Computed values

crystal	space group	method	remark	result
Hf1 S4 Se2 Zr2	No. 8	MACE-MPA-0+D3(BJ) (machine-learned potential)	-	volume of the conventional unit cell 408.6 Å³; number of formula units Z 2
Co3 Ge1	No. 225	MACE-MPA-0 (machine-learned potential)	-	unit cell volume (16 atoms) 184.2 Å³
W2SiP	P4mm	r2SCAN	-	volume of the conventional unit cell (4 atoms) 55.56 Å³
Cd1 Mg5	No. 38	PET-OMAD-S (machine-learned potential)	-	volume of the unit cell (Z = 2) 260.3 Å³
As1 Mg1 O6 V1	No. 8	r2SCAN	-	conventional cell volume (Z = 2) 219.3 Å³; volume per atom 12.18 Å³
Cd4Pb2Se3STe2	C2	PBEsol	-	conventional cell volume (24 atoms) 785.1 Å³
ordered Sr2Mo0.5W0.5CrO6	No. 139	LDA	not the ground state	volume of the unit cell 460.4 Å³; number of atoms in the cell 40; volume per atom 11.51 Å³
GaAlNP	R3m	LDA	-	unit cell volume (hexagonal axes, Z = 3) 182.6 Å³; volume per atom 15.22 Å³
F2 H1 Li1	No. 140	PBE	-	volume of the unit cell 129.7 Å³; number of atoms in the cell 16; volume per atom 8.108 Å³
O1 Zn1	-	vdW-DF3-opt2	-	volume of the unit cell 48.00 Å³; number of formula units Z 2
ordered W0.5Mo0.5Ge2	No. 123	PBE	-	unit cell volume 93.44 Å³; number of atoms in the cell 6; volume per atom 15.57 Å³
Bi1 I3 Rb4 Sn1	No. 160	r2SCAN+rVV10	-	volume of the conventional unit cell (hexagonal axes) 1207 Å³; number of formula units Z 3; volume per atom 44.70 Å³
stannite Cu2ZnGeSe4	I-42m	SOGGA	-	unit-cell volume (Z = 2) 338.9 Å³
Na2BaNBr	P4/mmm	r2SCAN	-	conventional cell volume 127.4 Å³; number of formula units Z 1; volume per atom 25.48 Å³
RuCoPtNi	P4mm	PBEsol	-	conventional cell volume 49.19 Å³; number of atoms in the cell 4; volume per atom 12.30 Å³
O2 Si1	No. 191	HSE06	-	volume of the unit cell (12 atoms) 202.3 Å³
Cs1 Li1 O1 S1	No. 156	revTPSS	-	conventional cell volume 207.7 Å³; number of atoms in the cell 8; volume per atom 25.96 Å³
Al2 Fe3 O12 Si3	No. 9	r2SCAN+U	-	conventional cell volume 1534 Å³; number of formula units Z 8
hexagonal Na3Bi	No. 194	PBEsol	-	unit cell volume (Z = 2) 243.8 Å³
Cr4 Pr1 Si4 Y1	No. 123	r2SCAN	-	unit cell volume 176.1 Å³; number of formula units Z 1; volume per atom 17.61 Å³
Al1 Hf2 Rh6 Sc3	No. 71	r2SCAN+SOC	-	unit cell volume 390.2 Å³; number of formula units Z 2; volume per atom 16.26 Å³
Na2YBiSe4	P2/m	MACE-MPA-0 (machine-learned potential)	-	cell volume (8 atoms) 215.5 Å³
ordered Hf0.5Zr0.5O2	No. 115	r2SCAN	-	conventional cell volume 67.20 Å³; number of atoms in the cell 6
ordered Si0.5Ge0.5	No. 166	PBE	-	volume of the conventional unit cell (hexagonal axes, 12 atoms) 265.2 Å³
Co1 Fe7	No. 139	r2SCAN	-	unit cell volume (Z = 2) 185.3 Å³
Au1 Br4 Li1	No. 15	HSE06+D3	-	unit cell volume (24 atoms) 634.3 Å³
Ag1 Cu6 Ni1	No. 25	PET-OMat-S (machine-learned potential)	-	volume of the conventional unit cell 99.69 Å³; number of atoms in the cell 8
C1 Ge4 Si4 Sn1	No. 160	MS2	-	unit cell volume (hexagonal axes) 611.1 Å³; number of formula units Z 3; volume per atom 20.37 Å³
Ba3 Ca1 S4	No. 139	r2SCAN	-	conventional cell volume 493.7 Å³; number of formula units Z 2; volume per atom 30.85 Å³
Al1 Ta1 W2	No. 225	PBEsol	-	cell volume V (Z = 4) 253.7 Å³
Cu1 S2 Sc1	No. 122	PBEsol	-	cell volume V (16 atoms) 323.9 Å³
Ti5AlI2	I4/mmm	PBE+D3(BJ)	-	volume of the conventional unit cell (16 atoms) 336.9 Å³; volume per atom 21.06 Å³